BaRh6As4 (P-6m2) by r2SCAN meta-GGA => field gradient Vzz (Ba) -1.14 ×10²¹ V/m², field gradient's asymmetry (Ba) 0.00, quadrupole coupling size (Ba) 6.52 MHz, highest NQR line (Ba) 3.26 MHz
CaMgZnGa2 (I-4m2) by r2SCAN meta-GGA => elastic constant (C11) 74.6 GPa, elastic constant (C12) 41.2 GPa, elastic constant (C13) 44.0 GPa, elastic constant (C33) 93.2 GPa, elastic constant (C44) 38.1 GPa, elastic constant (C66) 35.4 GPa
LaCoGeSi (P21/m) by r2SCAN meta-GGA => states at the Fermi level 0.44 per eV per atom
ordered Ge$_{0.4}$Si$_{0.6}$ (R$\bar{3}$m, no. 166) by r2SCAN meta-GGA => lowest optical phonon at the zone centre (negative if imaginary) 63.23 cm⁻¹, mean lattice thermal conductivity at 300 K 75.34 W/(m K), lattice thermal conductivity across the c axis at 300 K 84.66 W/(m K), mean lattice thermal conductivity at 300 K with a single isotope of each element 90.14 W/(m K)
Zn2Te3O8 (C2/c), Al on Zn's site, in the growth that favours it most by r²SCAN with HSE06 band edges (remark: further charges may be stable) => formation energy with Fermi level at valence band top (charge +1) -1.99 eV
Gd3Am2O10 (C2/m) by r2SCAN meta-GGA => sizes of spin moments (with spin-orbit coupling, Gd) 6.83 μB, sizes of spin moments (with spin-orbit coupling, Am) 3.76 μB, sizes of spin moments (with spin-orbit coupling, O) 0.17 μB, net spin moment (with spin-orbit coupling) 27.65 μB per formula unit
Ta$_6$Nb$_2$C$_5$As$_4$ (P2/m, no. 10) by r2SCAN meta-GGA => density 11.49 g/cm³, energy above competing phases 105 meV/atom, cohesive energy 7.03 eV/atom, states at Fermi level 0.28 per eV per atom
1T-platinum ditelluride by r2SCAN meta-GGA => resistivity at 300 K of a square wire 8 nm wide in r2SCAN 60.5 μΩ cm
CuGaAlO$_4$ (P4$_1$22, no. 91) by r²SCAN+U => calculated band gap 2.13 eV [observed: CuGaAlO4 (phase not stated): band gap = 1.87 eV]
amorphous La0.6Ca0.4O1.3 on GaN by dielectric-dependent PBE0 (remark: a learned potential made the glass) => calculated insulator gap 4.983 eV
Mn$_2$TaSe$_6$ (C2/m, no. 12) by r²SCAN+rVV10 => exfoliation energy 22.2 meV/Å², exfoliation energy 82 meV/atom, layer states at Fermi level 0.29 per eV per atom, layer band overlap 0.52 eV, layer work function 5.17 eV
Rh$_2$PdSn (P4/mmm, no. 123) by r2SCAN meta-GGA => interband ε2 (0.5 eV) 26, interband ε2 (0.75 eV) 36, interband ε2 (1 eV) 42, interband ε2 (1.25 eV) 37, interband ε2 (1.5 eV) 35, interband ε2 (2 eV) 27
InTi$_2$(PO$_4$)$_3$ (R$\bar{3}$c, no. 167) by r²SCAN+U => electrons per atom (filled shells, In 5s) 1.9, band centre from the valence band top (filled shells, In 5s) -0.91 eV, electrons per atom (filled shells, In 5p) 0.4, band centre from the valence band top (filled shells, In 5p) -4.10 eV, electrons per atom (filled shells, Ti 3d) 1.9, band centre from the valence band top (filled shells, Ti 3d) -5.00 eV
AgPtCu (P4/nmm, no. 129), at the lattice parameters of CoPtCu by MACE-MPA-0 (machine-learned potential) => lowest optical phonon at the zone centre (negative if imaginary) 76.09 cm⁻¹
C$_8$H$_8$ClN$_3$S (P$\bar{1}$, no. 2) by r²SCAN+rVV10 => elastic constant (C11) 30.2 GPa, elastic constant (C12) 9.3 GPa, elastic constant (C13) 21.8 GPa, elastic constant (C22) 19.2 GPa, elastic constant (C23) 6.4 GPa, elastic constant (C33) 33.1 GPa
HgPuH$_2$Cl$_8$ (P$\bar{1}$, no. 2) by r²SCAN+rVV10 => magnetic moment 0.33 μB/atom
In$_4$Sn$_3$O$_{12}$ (P1, no. 1), indium self-interstitial by r²SCAN with HSE06 band edges (remark: further charges may be stable) => transition level above valence band (+3/+2) 2.67 eV, transition level below conduction band (+3/+2) 0.08 eV, transition level above valence band (+2/+1) 2.71 eV, transition level below conduction band (+2/+1) 0.04 eV, transition level above valence band (+1/0) 2.74 eV, transition level below conduction band (+1/0) 0.01 eV
AgIn$_5$S$_8$ (P$\bar{4}$2m, no. 111), calculated at 600 K by r²SCAN+rVV10 => lattice thermal conductivity within one 100 nm grain (a) 1.1 W/(m K), lattice thermal conductivity within one 100 nm grain (b) 1.1 W/(m K), lattice thermal conductivity within one 100 nm grain (c) 0.37 W/(m K)
indium(II) sulfide (InS) (Pnnm, no. 58) by r2SCAN meta-GGA => energy given off on taking up O2 5.67 eV per molecule, mass that the first step takes up as O2 5.4 %
BaSr$_3$O$_3$ (R3m, no. 160) by WC => calculated band gap 0.37 eV
Sr$_{13}$Mn$_8$O$_{30}$ (P$\bar{1}$, no. 2) by HSE06 hybrid DFT => sizes of the largest moments within atomic spheres (Mn) 2.53 μB, sizes of the largest moments within atomic spheres (O) 0.52 μB
VB$_3$ (R$\bar{3}$m, no. 166) by r2SCAN meta-GGA => plasma frequency 2.40 eV, rms Fermi velocity 3.74 ×10⁵ m/s, resistivity times mean free path 35.3 ×10⁻¹⁶ Ω m², lowest plasma frequency 2.22 eV, highest plasma frequency 2.73 eV, resistivity times mean free path along best axis 33.3 ×10⁻¹⁶ Ω m²
Ag2Au4Ga3 (Cmce) by r2SCAN meta-GGA => states at the Fermi level per eV per atom of its element (Ag 4d) 0.049, states at the Fermi level per eV per atom of its element (Au 5d) 0.098, states at the Fermi level per eV per atom of its element (Ga 4s) 0.11, states at the Fermi level per eV per atom of its element (Ga 4p) 0.43
Hf$_3$B$_2$ (P4/mbm, no. 127) by r2SCAN meta-GGA => magnetic moment 0.09 μB/atom
Ba$_3$Si$_6$O$_9$N$_4$ (P3, no. 143) by GW (G₀W₀@r²SCAN) => calculated least direct gap 7.39 eV, quasiparticle weight at valence top 0.80, quasiparticle weight at conduction bottom 0.86, calculated band gap with spin-orbit coupling 7.10 eV, calculated least direct gap with spin-orbit coupling 7.38 eV
melt-quenched amorphous Si$_{0.88}$Ca$_{0.12}$O$_x$N$_y$ (N/(N+O) = 0.51) by r²SCAN+rVV10 (remark: a learned potential made the glass) => mean Born charge (Ca) 2.41 e, mean Born charge (N) -2.21 e, mean Born charge (O) -1.88 e, mean Born charge (Si) 3.16 e
ZnInAsTe (R3m, no. 160), vacant zinc site, at the chemical potential limit most favorable to the defect by r²SCAN+rVV10 with HSE06 band edges => formation energy with Fermi level in mid gap 1.47 eV
double perovskite tricalcium tellurate, calculated at 600 K by r2SCAN meta-GGA => lattice thermal conductivity within one 100 nm grain (a) 1.7 W/(m K), lattice thermal conductivity within one 100 nm grain (b) 1.8 W/(m K), lattice thermal conductivity within one 100 nm grain (c) 1.7 W/(m K)
HfTaCo (Fmmm, no. 69) by r2SCAN meta-GGA => elastic constant (C44) 30.0 GPa, elastic constant (C55) 61.3 GPa, elastic constant (C66) 39.6 GPa
NaLuSiO4 (Pnma) by r²SCAN shifted to the HSE06 gap => refractive index at long wavelengths 1.68, electronic permittivity 2.83, refractive index at 589 nm 1.70, birefringence at long wavelengths 0.025, birefringence at 589 nm 0.026, Abbe number 64
hexagonal perovskite Ba$_5$Ta$_4$O$_{15}$ by HSE06 hybrid DFT => calculated band gap 4.64 eV [observed: band gap = 3.9 eV (layered perovskite type, powder)]
SrSi(BO$_3$)$_2$ (Ibam, no. 72) by a learned potential, on slabs that it relaxed and DFT didn't => mean surface energy of the equilibrium shape, from slabs that a learned potential relaxed and DFT didn't 0.48 J/m², share of the equilibrium shape on its main form of face, from slabs that a learned potential relaxed and DFT didn't 49 %, flatness of the equilibrium shape, from slabs that a learned potential relaxed and DFT didn't 1.67, elongation of the equilibrium shape, from slabs that a learned potential relaxed and DFT didn't 1.15, sphericity of the equilibrium shape, from slabs that a learned potential relaxed and DFT didn't 0.80